Computed values

| Formula | Symmetry | Case | expt. | Method | Remark | Result |
|---|---|---|---|---|---|---|
| Al3Ba2Zn2 | C2/m, monoclinic | - | - | r2SCAN | - | density of states at the Fermi energy 0.59 per eV per atom |
| HgP4Si2Zn | I-4, tetragonal | - | - | PET-MAD-S 1.6+D3(BJ) (machine-learned potential) | without LO-TO splitting | maximum zone-center phonon frequency (no LO-TO splitting) 488 cm-1 |
| MnNi4 | I4/m | - | Ni0.8Mn0.2 (alloy): saturation moment per atom 0.43 μB (96 K, at elevated temperature, not extrapolated to 0 K, magnetization) | r2SCAN | - | saturation magnetic polarisation J_s 1.36 T; spin polarization of the density of states at the Fermi level -58 % |
| Ge2HgS2 | R-3m, rhombohedral | - | - | r2SCAN+rVV10 | - | mean Bader charge on mercury atoms 0.03 e; mean Bader charge on germanium atoms 0.74 e; mean Bader charge on sulfur atoms -0.76 e |
| BaCoLa2O5 | Immm, orthorhombic | - | - | r2SCAN+U | - | bulk modulus divided by modulus of rigidity 2.41; P-wave velocity V_P 5.34 km s⁻¹; transverse sound velocity 2.76 km s⁻¹; average sound velocity 3.09 km s⁻¹; Debye temperature θ_D 368 K; minimum lattice thermal conductivity κ_min 0.97 W m-1 K-1 |
| YAs3O9 | Cc | - | - | r2SCAN | signs depend on the cell's orientation | linear EO (Pockels) coefficient r21 -0.44 pm/V; linear EO (Pockels) coefficient r31 0.31 pm/V; linear EO (Pockels) coefficient r53 0.29 pm/V; linear EO (Pockels) coefficient r51 0.25 pm/V |
| AlAs3Ga2InSb | Cm, monoclinic | +1% biaxial strain in the (100) plane | - | HSE06 | - | computed minimum vertical band gap 0.831 eV |
| Hf3TaRu2 | P4/mmm | - | - | r2SCAN | - | L* value 78; a* coordinate in CIELAB color space 0.00; CIE b* 7; C* value in CIELAB color space 7 |
| MgGeAs2 | I-42d | - | - | r2SCAN | - | specific heat capacity at 300 K 0.374 J/(g K) |
| IrPdCuGa | F-43m | (110) surface, 4.2 Å film | - | optB88-vdW | - | density of states within about 0.2 eV of the Fermi energy 0.814 states/eV per atom |
| Co2CuNb | Fm-3m, cubic | -1.5% biaxial strain in the (001) plane | - | PBEsol | without LO-TO splitting | maximum zone-center phonon frequency (no LO-TO splitting) 255 cm-1 |
| (1 0 1) Ga5PtRh4 surface | P4/mmm, tetragonal | 8.6 Å film | - | HSE06 | doubtful: it includes the strain energy of another functional's geometry | γ_surf 1.95 J/m² |
| H5IO6 | P21/c | - | - | r2SCAN + SOC | - | spin splitting of the valence band 0.00 meV; valence-band spin-splitting coefficient α 0.00 eV Å; conduction-band spin splitting 0.00 meV; linear spin-splitting coefficient of the conduction band 0.00 eV Å |
| rock-salt europium monoselenide | Fm-3m, cubic | - | saturation moment per atom 3.35 μB (NaCl type, 0 K, ferromagnetic state in applied field) | rVV10 | - | net magnetic moment μ 3.48 μB per atom |
| Ag3Sc5 | P4/mmm, tetragonal | - | - | r2SCAN | - | mean Bader atomic volume of silver 29.6 Å^3 |
| cubic trihafnium tetranitride | I-43d, cubic | - | - | r2SCAN | - | density-of-states mass of conduction electrons 0.64 m₀; N_c at 300 K 1.3e+19 cm^-3; energy offset of the second conduction band from the first 0.00 eV; effective mass (holes) 0.83 m₀; m_h* (DOS) 1.9 m₀; hole effective density of states (Nv) at 300 K 6.6e+19 cm^-3 |
| VCu | Cmmm | on the lattice of VIr | - | r2SCAN | - | mean distance to the closest neighbouring atom 2.459 Å; average Cu-site bond length (13 nearest neighbors) 2.732 Å |
| PtSc2Si2 | P4/mbm, tetragonal | - | - | r2SCAN | - | mean Bader atomic volume of scandium 11.2 Å^3; mean Bader atomic volume of platinum 26.3 Å^3; mean Bader atomic volume of silicon 17.5 Å^3 |
| AgCrP2S6 (silver chromium thiophosphate) | P2/c, monoclinic | - | - | r2SCAN+rVV10 | - | bulk modulus divided by modulus of rigidity 1.96; P-wave velocity V_P 3.99 km s⁻¹; transverse sound velocity 2.20 km s⁻¹; average sound velocity 2.45 km s⁻¹; Debye temperature θ_D 268 K; minimum lattice thermal conductivity κ_min 0.63 W m-1 K-1 |
| Pd2Pt6Rh | C2/m, monoclinic | - | - | r2SCAN | - | shear modulus of elasticity 74.7 GPa; Young's modulus 203 GPa; Poisson's ratio 0.36; mass density 18.1 g/cc; modulus of hydrostatic compression 237 GPa; universal elastic anisotropy index 0.78 |
| amorphous As48Se26Si8Te18 | - | - | - | r2SCAN+rVV10 | a learned potential made the glass; this method failed its lab check; its conductivities tend to be low | harmonic Allen-Feldman heat conductivity at 300 K 0.131 W m-1 K-1; thermal diffusivity at 300 K 0.0995 mm²/s |
| Sr2GaSbO6 | I4/m | Sr vacancy | - | r2SCAN with HSE06 band edges | - | zero-phonon line for electron capture in charge state -1 2.20 eV; Franck–Condon shift for electron capture at charge -1 1.04 eV; average phonon energy for electron capture in charge state -1 54 meV; lower limit of the Huang-Rhys parameter for electron capture at q = -1 19.2; classical energy barrier to non-radiative electron capture by the defect in charge state -1 0.32 eV; luminescence peak if a centre of charge -1 captures an electron radiatively 1.16 eV |
| Be3Se4Zn | P-43m, cubic | H_i, in the growth that favours it most | - | r2SCAN with HSE06 band edges | - | defect formation energy ΔH_D,q (q = +1, E_F = E_V) 0.96 eV; defect formation energy ΔH_D,q (q = -1, E_F = E_V) 4.01 eV |
| BeTe2Zn | R3m, rhombohedral | - | - | HSEsol | - | computed band-gap energy 2.45 eV |
| As2NiSr | Cmcm, orthorhombic | - | - | r2SCAN | - | elastic constant C11 119 GPa; elastic constant C12 45.7 GPa; elastic constant C13 55.5 GPa; elastic constant C22 150 GPa; elastic constant C23 56.3 GPa; elastic constant C33 131 GPa |
| Ag2Ga3Zn2 | C2/m, monoclinic | - | - | r2SCAN | - | minimum Ga–Ga interatomic distance 2.57 Å; shortest Ag–Zn distance 2.61 Å; shortest Ag–Ga distance 2.68 Å |
| Ca2V2O7 | C2/m | - | - | r2SCAN-L | doubtful | conduction-band effective mass 2.15 m₀ |
| Ir9TaV2 | P4/mmm, tetragonal | - | - | r2SCAN | - | mean atomic volume 14.2 Å^3/atom |
| AsSbSe2Te | R3m, rhombohedral | N_Te | - | r2SCAN+rVV10 with HSE06 band edges | - | (1−/0) charge transition level above the VBM 0.00 eV; (1−/0) charge transition level below the CBM 0.48 eV |
| Nb4TaW | Cmmm, orthorhombic | - | - | PET-OMat-S (machine-learned potential) | - | heat of formation 0.00 eV per atom |
| marcasite FeS2 | Pnnm | N on S's site | - | r2SCAN with HSE06 band edges | - | zero-phonon line for electron capture in charge state 0 1.19 eV; Franck–Condon shift for electron capture at charge 0 0.25 eV; average phonon energy for electron capture in charge state 0 38 meV; lower limit of the Huang-Rhys parameter for electron capture at q = 0 6.5; classical energy barrier to non-radiative electron capture by the defect in charge state 0 0.90 eV; luminescence peak if a centre of charge 0 captures an electron radiatively 0.94 eV |
| As2Ba3S8 | P-3m1, trigonal | - | - | PET-MAD-S 1.6+D3(BJ) (machine-learned potential) | - | softest optical mode frequency at q = 0 (negative if unstable) -55.70 cm-1 |